monoclinic Be₃₅ReO₃₆ (Cm); r2SCAN (remark: the magnetic order is undecided); net moment per formula unit 1.00 μB
cubic NiRhPdGa (F-43m); r2SCAN; net moment per formula unit 1.05 μB
tetragonal Hf₃Si₃As₂Te (P4/nmm); r2SCAN; net moment per formula unit 0.00 μB
tetragonal LuCo₂Si₂ (I4/mmm); PBEsol; net moment per formula unit 0.00 μB
monoclinic Ba₂VFeO₅ (Cc); PBE+U; net moment per formula unit 0.00 μB
nickeline (nickel monoarsenide) (P6₃/mmc); r2SCAN; net moment per formula unit 0.00 μB
monoclinic Ca₂ThI₆ (P2₁/m); r²SCAN+rVV10; net moment per formula unit 0.00 μB
hexagonal Ti₂Ge (P6₃/mmc); r2SCAN; net moment per formula unit 0.00 μB
tetragonal TiIrZn₂ (I4/mmm); r2SCAN; net moment per formula unit 0.00 μB
orthorhombic gadolinium tritelluride (Cmcm); r2SCAN; net moment per formula unit 0.00 μB
rhombohedral SiAs₃ (R-3m); r2SCAN; net moment per formula unit 0.00 μB
Ti3AuRh2 (P4/mmm); LDA; net moment per formula unit 0.00 μB
orthorhombic Zr₂MoN₃ (Cmcm); r2SCAN; net moment per formula unit 0.00 μB
orthorhombic CsTlHfO₃ (Ama2); HSE06; net moment per formula unit 0.00 μB
tetragonal NpIr₂Si₂ (I4/mmm); r2SCAN (remark: the magnetic order is undecided); net moment per formula unit 0.00 μB
tetragonal Y₂MgCo₂ (P4/mbm); r2SCAN; net moment per formula unit 0.00 μB